{"compound": "LiVNO", "space_group": "Pmmn", "method": "GGA-PBEsol", "unit cell volume (Z = 2) [Å³]": 65.88}
{"compound": "LaS2", "space_group": "Pma2", "method": "r2SCAN meta-GGA", "unit cell volume (Z = 4) [Å³]": 276.9}
{"compound": "NiCoO2", "space_group": "R-3m", "method": "rigid-ion Morse (force field)", "volume of the conventional unit cell (hexagonal axes) [Å³]": 158.6, "number of formula units Z": 3, "volume per atom [Å³]": 13.21}
{"compound": "Ni7Pd2", "space_group": "P-31m", "method": "r2SCAN meta-GGA", "cell volume V (9 atoms) [Å³]": 105.4}
{"compound": "LiY(CN2)2", "space_group": "Pbcn", "method": "r2SCAN meta-GGA", "unit cell volume (32 atoms) [Å³]": 419.5}
{"compound": "Sc2RhPdAl4", "space_group": "Amm2", "method": "r2SCAN meta-GGA", "volume of the conventional unit cell (Z = 2) [Å³]": 274.2, "volume per atom [Å³]": 17.14}
{"compound": "SrPbCu2O2S2", "space_group": "P3m1", "method": "r2SCAN+rVV10", "volume of the conventional unit cell (8 atoms) [Å³]": 143.8}
{"compound": "Mg4CuGa", "space_group": "I422", "method": "r2SCAN meta-GGA", "volume of the unit cell (Z = 2) [Å³]": 227.0}